Simulation summary

1. SrTiO3/AgTaO3 on AgTaO3(001): a dielectric-dependent hybrid with spin–orbit coupling (remark: this method failed a lab check: barrier for electrons) conduction-band offset (second layer minus the first layer) 0.158 eV
2. junction between lead metastannate and BaZr0.25Ti0.75O3, pseudomorphic on BaZr0.25Ti0.75O3(001): a dielectric-dependent hybrid with spin–orbit coupling (remark: this method failed a lab check: barrier for electrons) conduction-band offset (second layer minus the first layer) -0.066 eV
3. junction between InGaP (In content 50%) and In0.5Al0.375Ga0.125P, pseudomorphic on GaAs0.75P0.25(001): HSE06 with spin–orbit coupling conduction-band offset (second layer minus the first layer) 0.0261 eV, valence-band offset (first layer minus the second layer) 0.199 eV, calculated band gap Eg of the first layer 1.97 eV, calculated band gap Eg of the second layer 2.20 eV
4. junction between Y0.5Bi0.5ScO3 and NaTa0.25Nb0.75O3, pseudomorphic on SrTiO3(001): a dielectric-dependent hybrid with spin–orbit coupling (remark: this method failed a lab check: barrier for electrons) conduction-band offset (second layer minus the first layer) -1.80 eV
5. In0.625Al0.375As/In0.6875Ga0.3125As on In0.6875Ga0.3125As(001): HSE06 with spin–orbit coupling conduction-band offset (second layer minus the first layer) -0.460 eV, valence-band offset (first layer minus the second layer) -0.180 eV, calculated band gap Eg of the first layer 1.098 eV, calculated band gap Eg of the second layer 0.457 eV
6. junction between InGaAs (In content 25%) and InAlAs (In content 68.75%), pseudomorphic on InP(001): HSE06 with spin–orbit coupling conduction-band offset (second layer minus the first layer) 0.205 eV, valence-band offset (first layer minus the second layer) 0.190 eV, calculated band gap Eg of the first layer 0.609 eV, calculated band gap Eg of the second layer 1.003 eV
7. In0.125Ga0.875N/GaN on In0.125Ga0.875N(0001): HSE06 with spin–orbit coupling conduction-band offset (second layer minus the first layer) 0.291 eV, calculated band gap Eg of the first layer 2.689 eV, calculated band gap Eg of the second layer 3.040 eV
8. junction between InAlN (In content 31.25%) and AlGaN (Al content 25%), pseudomorphic on GaN(0001): HSE06 with spin–orbit coupling conduction-band offset (second layer minus the first layer) 0.496 eV, calculated band gap Eg of the first layer 2.908 eV, calculated band gap Eg of the second layer 3.683 eV
9. junction between cadmium sulfide and InGaAs (In content 50%), pseudomorphic on InP(110): HSE06 with spin–orbit coupling (remark: this method failed a lab check: barrier for electrons) conduction-band offset (second layer minus the first layer) -0.053 eV
10. junction between Zn0.125Mg0.875S0.5Se0.5 and Zn0.125Cd0.875S0.9375Te0.0625, pseudomorphic on InP(001): HSE06 with spin–orbit coupling conduction-band offset (second layer minus the first layer) -1.11 eV, valence-band offset (first layer minus the second layer) -0.579 eV, calculated band gap Eg of the first layer 3.54 eV, calculated band gap Eg of the second layer 1.85 eV
11. junction between InGaP (In content 93.75%) and aluminum arsenide, pseudomorphic on In0.9375Ga0.0625P(001): HSE06 with spin–orbit coupling conduction-band offset (second layer minus the first layer) 0.323 eV, valence-band offset (first layer minus the second layer) -0.052 eV, calculated band gap Eg of the first layer 1.412 eV, calculated band gap Eg of the second layer 1.683 eV
12. Al0.9375Ga0.0625As/Al0.1875Ga0.8125As on GaAs(001): HSE06 with spin–orbit coupling conduction-band offset (second layer minus the first layer) 0.004 eV, valence-band offset (first layer minus the second layer) -0.439 eV, calculated band gap Eg of the first layer 1.968 eV, calculated band gap Eg of the second layer 1.534 eV
13. junction between GaAsP (P content 31.25%) and InGaAs (In content 12.5%), pseudomorphic on GaAs(001): HSE06 with spin–orbit coupling conduction-band offset (second layer minus the first layer) -0.316 eV, valence-band offset (first layer minus the second layer) -0.145 eV, calculated band gap Eg of the first layer 1.55 eV, calculated band gap Eg of the second layer 1.09 eV
14. junction between Ca0.5Pb0.5TiO3 and potassium tantalate, pseudomorphic on SrTiO3(001): a dielectric-dependent hybrid with spin–orbit coupling (remark: this method failed a lab check: barrier for electrons) conduction-band offset (second layer minus the first layer) -0.039 eV
15. junction between In0.5625Al0.4375As0.875Sb0.125 and Al0.8125Ga0.1875As0.3125Sb0.6875, pseudomorphic on GaSb(001): HSE06 with spin–orbit coupling conduction-band offset (second layer minus the first layer) 0.687 eV, valence-band offset (first layer minus the second layer) -0.169 eV, calculated band gap Eg of the first layer 0.772 eV, calculated band gap Eg of the second layer 1.290 eV
16. Al0.9375Ga0.0625P/Al0.3125Ga0.6875P on In0.0625Al0.9375P(001): HSE06 with spin–orbit coupling conduction-band offset (second layer minus the first layer) 0.340 eV, valence-band offset (first layer minus the second layer) -0.399 eV, calculated band gap Eg of the first layer 2.198 eV, calculated band gap Eg of the second layer 2.138 eV
17. junction between HgZnTe (Hg content 6.25%) and MgS0.3125Se0.1875Te0.5, pseudomorphic on ZnTe(001): HSE06 with spin–orbit coupling conduction-band offset (second layer minus the first layer) 0.182 eV, valence-band offset (first layer minus the second layer) 0.942 eV, calculated band gap Eg of the first layer 1.778 eV, calculated band gap Eg of the second layer 2.902 eV
18. junction between Al0.3125Ga0.6875As0.5P0.3125Sb0.1875 and gallium arsenide, pseudomorphic on GaAs(001): HSE06 with spin–orbit coupling conduction-band offset (second layer minus the first layer) -0.335 eV, valence-band offset (first layer minus the second layer) -0.005 eV, calculated band gap Eg of the first layer 1.645 eV, calculated band gap Eg of the second layer 1.304 eV
19. junction between InGaAs (In content 37.5%) and InAlAs (In content 25%), pseudomorphic on In0.25Ga0.75As(001): HSE06 with spin–orbit coupling conduction-band offset (second layer minus the first layer) 0.721 eV, valence-band offset (first layer minus the second layer) 0.441 eV, calculated band gap Eg of the first layer 0.770 eV, calculated band gap Eg of the second layer 1.93 eV
20. junction between magnesium sulfide and ZnMgS (Zn content 25%), pseudomorphic on GaAs(001): HSE06 with spin–orbit coupling conduction-band offset (second layer minus the first layer) -0.159 eV, valence-band offset (first layer minus the second layer) -0.319 eV, calculated band gap Eg of the first layer 4.534 eV, calculated band gap Eg of the second layer 4.055 eV
21. Al0.75Ga0.25As0.8125P0.1875/Al0.6875Ga0.3125As on GaAs(001): HSE06 with spin–orbit coupling conduction-band offset (second layer minus the first layer) 0.127 eV, valence-band offset (first layer minus the second layer) -0.113 eV, calculated band gap Eg of the first layer 1.941 eV, calculated band gap Eg of the second layer 1.954 eV
22. Al0.6875Ga0.3125As/In0.1875Al0.5625Ga0.25As on In0.1875Al0.5625Ga0.25As(110): HSE06 with spin–orbit coupling conduction-band offset (second layer minus the first layer) -0.0713 eV, valence-band offset (first layer minus the second layer) -0.0360 eV, calculated band gap Eg of the first layer 1.92 eV, calculated band gap Eg of the second layer 1.81 eV
23. junction between InAlAs (In content 6.25%) and AlAsP (P content 37.5%), pseudomorphic on GaAs(001): HSE06 with spin–orbit coupling conduction-band offset (second layer minus the first layer) -0.190 eV, valence-band offset (first layer minus the second layer) 0.202 eV, calculated band gap Eg of the first layer 1.923 eV, calculated band gap Eg of the second layer 1.935 eV
24. junction between Al0.0625Ga0.9375As0.4375Sb0.5625 and In0.4375Al0.1875Ga0.375As0.875Sb0.125, pseudomorphic on InP(001): HSE06 with spin–orbit coupling conduction-band offset (second layer minus the first layer) -0.328 eV, valence-band offset (first layer minus the second layer) 0.348 eV, calculated band gap Eg of the first layer 0.777 eV, calculated band gap Eg of the second layer 0.797 eV